DFT results

| Formula | Space group | Method | Result |
|---|---|---|---|
| Ag-Ga-Al compound AgGa5Al4 | C2/m | r2SCAN | electric field gradient Vzz at Ag -4.31 ×10²¹ V/m²; quadrupole asymmetry parameter for silver 0.04 |
| zirconium indium antimonide (Zr2InSb2) | P4/mbm | r2SCAN | electric field gradient Vzz at Zr 4.16 ×10²¹ V/m²; quadrupole asymmetry parameter for zirconium 0.98; magnitude of e²qQ/h at the Zr site 17.7 MHz; highest nuclear quadrupole resonance frequency of zirconium 4.70 MHz; electric field gradient Vzz at In 32.9 ×10²¹ V/m²; quadrupole asymmetry parameter for indium 0.00 |
| neodymium cobalt boride (Nd3Co11B4) | P6/mmm | r2SCAN | electric field gradient Vzz at B -0.14 ×10²¹ V/m²; quadrupole asymmetry parameter for boron 0.00; magnitude of e²qQ/h at the B site 0.142 MHz; highest nuclear quadrupole resonance frequency of boron 0.071 MHz |
| yttrium bismuth oxide (Y3BiO6) | R-3 | r2SCAN | electric field gradient Vzz at Y -7.58 ×10²¹ V/m²; quadrupole asymmetry parameter for yttrium 0.73 |
| ScMg3Cu4 | P4/mmm | r2SCAN | electric field gradient Vzz at Sc -0.69 ×10²¹ V/m²; quadrupole asymmetry parameter for scandium 0.00; magnitude of e²qQ/h at the Sc site 3.68 MHz; highest nuclear quadrupole resonance frequency of scandium 0.789 MHz; electric field gradient Vzz at Cu 0.53 ×10²¹ V/m²; quadrupole asymmetry parameter for copper 0.01 |
| La-Y-Pd compound LaY3Pd2 | Pmc21 | r2SCAN | electric field gradient Vzz at La 6.39 ×10²¹ V/m²; quadrupole asymmetry parameter for lanthanum 0.62; magnitude of e²qQ/h at the La site 31.8 MHz; highest nuclear quadrupole resonance frequency of lanthanum 6.55 MHz |
| magnesium cadmium oxide (MgCd2O3) | P-3m1 | r2SCAN | electric field gradient Vzz at Mg 0.71 ×10²¹ V/m²; quadrupole asymmetry parameter for magnesium 0.00; magnitude of e²qQ/h at the Mg site 3.42 MHz; highest nuclear quadrupole resonance frequency of magnesium 1.02 MHz; electric field gradient Vzz at Cd -3.14 ×10²¹ V/m²; quadrupole asymmetry parameter for cadmium 0.00 |
| Hf-Ti-Nb-Rh compound HfTiNbRh | P4mm | r2SCAN | electric field gradient Vzz at Rh -5.58 ×10²¹ V/m²; quadrupole asymmetry parameter for rhodium 0.00 |
| zirconium bismuth antimonide (Zr4Bi2Sb) | I-42d | r2SCAN | electric field gradient Vzz at Zr 3.50 ×10²¹ V/m²; quadrupole asymmetry parameter for zirconium 0.81; magnitude of e²qQ/h at the Zr site 14.9 MHz; highest nuclear quadrupole resonance frequency of zirconium 4.06 MHz; electric field gradient Vzz at Bi 9.65 ×10²¹ V/m²; quadrupole asymmetry parameter for bismuth 0.88 |
| Pt8InGa2 | C2/m | r2SCAN | electric field gradient Vzz at In -9.99 ×10²¹ V/m²; quadrupole asymmetry parameter for indium 0.02; magnitude of e²qQ/h at the In site 186 MHz; highest nuclear quadrupole resonance frequency of indium 31.1 MHz; electric field gradient Vzz at Ga -5.31 ×10²¹ V/m²; quadrupole asymmetry parameter for gallium 0.73 |
| AsBa2Se4 | P21/m | r2SCAN+rVV10 | electric field gradient Vzz at As 8.84 ×10²¹ V/m²; quadrupole asymmetry parameter for arsenic 0.46; magnitude of e²qQ/h at the As site 66.5 MHz; highest nuclear quadrupole resonance frequency of arsenic 34.4 MHz |
| chromium rhodium tin oxide (CrRhSnO6) | P42nm | r2SCAN+U | electric field gradient Vzz at Cr -4.37 ×10²¹ V/m²; quadrupole asymmetry parameter for chromium 0.45; magnitude of e²qQ/h at the Cr site 15.9 MHz; highest nuclear quadrupole resonance frequency of chromium 8.20 MHz; electric field gradient Vzz at Rh 9.01 ×10²¹ V/m²; quadrupole asymmetry parameter for rhodium 0.85 |
| Al3B4O12Sr | R32 | r2SCAN | electric field gradient Vzz at Sr -2.85 ×10²¹ V/m²; quadrupole asymmetry parameter for strontium 0.00; magnitude of e²qQ/h at the Sr site 21.0 MHz; highest nuclear quadrupole resonance frequency of strontium 3.50 MHz; electric field gradient Vzz at Al 1.26 ×10²¹ V/m²; quadrupole asymmetry parameter for aluminum 0.02 |
| C13H22O | P-1 | r2SCAN+rVV10 | electric field gradient Vzz at O -13.8 ×10²¹ V/m²; quadrupole asymmetry parameter for oxygen 0.32; magnitude of e²qQ/h at the O site 8.55 MHz; highest nuclear quadrupole resonance frequency of oxygen 2.52 MHz |
| potassium barium actinium fluoride (K2BaAcF8) | I-4m2 | r2SCAN | electric field gradient Vzz at F 1.83 ×10²¹ V/m²; quadrupole asymmetry parameter for fluorine 0.63 |
| lanthanum nickel platinum germanide (La2Ni3PtGe4) | P-4m2 | r2SCAN | electric field gradient Vzz at La 2.04 ×10²¹ V/m²; quadrupole asymmetry parameter for lanthanum 0.73; magnitude of e²qQ/h at the La site 10.2 MHz; highest nuclear quadrupole resonance frequency of lanthanum 2.06 MHz |